DFT results

LDA run on monoclinic Cu2LiS2Se2V [P2] finished: volume of the unit cell (8 atoms) = 164.8 Å³
r²SCAN run on monoclinic La2NiZn [P21/m] finished: conventional cell volume (Z = 2) = 203.2 Å³, volume per atom = 25.40 Å³
r2SCAN+U run on CuSeO3·2H2O [P212121] finished: unit cell volume (Z = 4) = 445.7 Å³
MACE-MPA-0 (machine-learned potential) run on tetragonal O5RuW [P4/nmm] (remark: doubtful: it relaxed to a cell whose proportions differ from the given one's by over 8%) finished: unit cell volume = 269.0 Å³, number of atoms in the cell = 14
SevenNet-0 (machine-learned potential) run on cubic Fe2GeZr [Fm-3m] finished: cell volume = 221.9 Å³, number of formula units Z = 4
r²SCAN run on LuAg3Hg2 [P-62m] finished: unit cell volume (6 atoms) = 119.8 Å³
r²SCAN run on HfTiMoAu [P4/nmm] finished: conventional cell volume (Z = 2) = 140.4 Å³, volume per atom = 17.55 Å³
r2SCAN+rVV10 run on orthorhombic BiRbS4Zr [Pnma] finished: volume of the conventional unit cell = 719.6 Å³, number of formula units Z = 4
r²SCAN run on monoclinic N5Nb2SrTi [P21/m] finished: cell volume = 491.8 Å³, number of atoms in the cell = 36
HSE06+D3 run on rhombohedral zinc phosphorus triselenide (Zn2P2Se6) [R-3] finished: unit cell volume (hexagonal axes, Z = 3) = 647.4 Å³
r2SCAN+D3(BJ) run on cubic Bi2Na [Fd-3m] finished: unit cell volume (24 atoms) = 807.0 Å³
r2SCAN+U run on monoclinic CoMnO6Y2 [P21/c] finished: unit cell volume (Z = 2) = 219.6 Å³, volume per atom = 10.98 Å³
r²SCAN run on hexagonal PtRu [P-6m2] finished: volume of the unit cell = 28.94 Å³, number of formula units Z = 1
HSE run on rhombohedral PtRh4Si2 [R-3m] finished: unit cell volume (hexagonal axes) = 296.2 Å³, number of formula units Z = 3
GGA-PBEsol run on GeSnC [I-4m2] finished: cell volume V = 220.6 Å³, number of atoms in the cell = 12
HSE06+D3(BJ) run on monoclinic S5TaTeZr2 [Cm] finished: volume of the conventional unit cell = 386.5 Å³, number of formula units Z = 2